Simulation summary

SrAg2GeSe2S2 (space group C2, no. 5); r²SCAN (remark: signs depend on the cell's orientation); piezoelectric matrix element d14 (strain-charge form): 8.0 pC/N; piezoelectric matrix element d16 (strain-charge form): -3.5 pC/N; piezoelectric matrix element d21 (strain-charge form): 3.9 pC/N; piezoelectric matrix element d22 (strain-charge form): 1.3 pC/N; piezoelectric matrix element d23 (strain-charge form): -12.0 pC/N; piezoelectric matrix element d25 (strain-charge form): 33.5 pC/N
Be2Si2As3P (space group C2, no. 5); r²SCAN (remark: signs depend on the cell's orientation); piezoelectric matrix element d14 (strain-charge form): 1.2 pC/N; piezoelectric matrix element d16 (strain-charge form): -1.8 pC/N; piezoelectric matrix element d21 (strain-charge form): -0.9 pC/N; piezoelectric matrix element d22 (strain-charge form): -0.1 pC/N; piezoelectric matrix element d23 (strain-charge form): 0.7 pC/N; piezoelectric matrix element d25 (strain-charge form): 1.5 pC/N
ZnMnGa4Se8 (space group P-4, no. 81); r²SCAN+rVV10 and HSE06 (remark: signs depend on the cell's orientation); piezoelectric matrix element d14 (strain-charge form): 2.0 pC/N; piezoelectric matrix element d15 (strain-charge form): 0.6 pC/N; piezoelectric matrix element d31 (strain-charge form): 0.0 pC/N; piezoelectric matrix element d36 (strain-charge form): 3.4 pC/N
Ag3SbSe2S2 (space group C2, no. 5); r²SCAN+rVV10 and r²SCAN (remark: signs depend on the cell's orientation); piezoelectric matrix element d34 (strain-charge form): 1.8 pC/N; piezoelectric matrix element d36 (strain-charge form): -7.8 pC/N
Al2O3 (space group Pna21); r²SCAN (remark: signs depend on the cell's orientation); piezoelectric matrix element d15 (strain-charge form): 4.1 pC/N; piezoelectric matrix element d24 (strain-charge form): 0.6 pC/N; piezoelectric matrix element d31 (strain-charge form): -0.3 pC/N; piezoelectric matrix element d32 (strain-charge form): -2.0 pC/N; piezoelectric matrix element d33 (strain-charge form): 3.3 pC/N
ordered Cd0.5Zn0.5Se (space group P3m1, no. 156); r²SCAN+rVV10 and r²SCAN (remark: signs depend on the cell's orientation); piezoelectric matrix element d15 (strain-charge form): -7.6 pC/N; piezoelectric matrix element d22 (strain-charge form): 5.0 pC/N; piezoelectric matrix element d31 (strain-charge form): -1.9 pC/N; piezoelectric matrix element d33 (strain-charge form): 2.8 pC/N
Hf3SiO8 (space group P-43m, no. 215); r²SCAN (remark: signs depend on the cell's orientation); piezoelectric matrix element d14 (strain-charge form): -17.9 pC/N
Mg2Si2AsP3 (space group C2, no. 5); r²SCAN (remark: signs depend on the cell's orientation); piezoelectric matrix element d34 (strain-charge form): -3.4 pC/N; piezoelectric matrix element d36 (strain-charge form): -0.3 pC/N
MgHgTe2 (space group Pmn21); r²SCAN+rVV10 and r²SCAN (remark: signs depend on the cell's orientation); piezoelectric matrix element d15 (strain-charge form): -4.9 pC/N; piezoelectric matrix element d24 (strain-charge form): 7.3 pC/N; piezoelectric matrix element d31 (strain-charge form): -5.4 pC/N; piezoelectric matrix element d32 (strain-charge form): 1.5 pC/N; piezoelectric matrix element d33 (strain-charge form): 4.1 pC/N
ordered MoTe0.5S1.5 (space group P3m1, no. 156); r²SCAN+rVV10 and r²SCAN (remark: signs depend on the cell's orientation); piezoelectric matrix element d15 (strain-charge form): -3.9 pC/N; piezoelectric matrix element d22 (strain-charge form): 0.4 pC/N; piezoelectric matrix element d31 (strain-charge form): 0.1 pC/N; piezoelectric matrix element d33 (strain-charge form): -5.6 pC/N
Na2MgSiO4 (space group Pc); r²SCAN (remark: signs depend on the cell's orientation); piezoelectric matrix element d31 (strain-charge form): 0.2 pC/N; piezoelectric matrix element d32 (strain-charge form): -0.7 pC/N; piezoelectric matrix element d33 (strain-charge form): 0.4 pC/N; piezoelectric matrix element d35 (strain-charge form): 6.1 pC/N
Ba2MnSe2F2 (space group P-4m2, no. 115); r²SCAN and HSE06 (remark: signs depend on the cell's orientation); piezoelectric matrix element d15 (strain-charge form): 2.1 pC/N; piezoelectric matrix element d31 (strain-charge form): 1.5 pC/N